Simulation summary

r2SCAN+rVV10 gives La3Se5 (No. 193) a ħω_p (intraband, unscreened) of 3.00 eV, an unscreened plasma energy (minimum over polarisation directions) of 0.17 eV, a lowest-energy plasmon of 1.65 eV, an onset of interband transitions of 1.87 eV, a width of the transparency window above the plasmon of 0.22 eV and a solar absorptance αs (opaque) of 65 %. r2SCAN+U shifted to the HSE06 gap gives CrV2O5 (Cc) a theoretical onset energy in excess of the band gap Eg of 0.01 eV, a direct optical absorption onset E_onset at 10 μm⁻¹ of 2.12 eV, a direct absorption coefficient at 589 nm of 6.9 per μm and an ideal solar cell efficiency for a 0.5 μm thick absorber with direct absorption only of 26.2 %.